Calculated properties

YCoAl4 [Pmma] was studied in r²SCAN, where its bulk modulus equals 104 GPa.
Within r2SCAN+U, Eu2Mo2O7 [R-3m] is found to have a bulk modulus of 180 GPa.
Cs2NaInCl4 [P2/m] was studied in SevenNet-l3i5 (machine-learned potential), where its bulk modulus equals 16 GPa.
Within r²SCAN, TiW4 [C2/m] is found to have a bulk modulus of 269 GPa.
CsTi10Ge10Sb10 [I4/mmm] was studied in r2SCAN+rVV10, where its bulk modulus equals 91 GPa.
Within r²SCAN, Mg3Ga12Al [P4/mmm] is found to have a bulk modulus of 60 GPa.
Within r²SCAN, zavaritskite (bismuth oxyfluoride) [P4/nmm] is found to have a bulk modulus of 101 GPa.
NiAs-type vanadium phosphide was studied in r2SCAN+rVV10, where its bulk modulus equals 125 GPa.
Within r2SCAN+rVV10, WTeSe [Cm] is found to have a bulk modulus of 44 GPa.
Within GGA-PBEsol, CuGe2Bi3 [Imm2] is found to have a bulk modulus of 48 GPa.
Within r²SCAN, Co6AlGe [P4/mmm] is found to have a bulk modulus of 196 GPa.
Within r²SCAN, CeRu2Al10 [Cmcm] is found to have a bulk modulus of 117 GPa.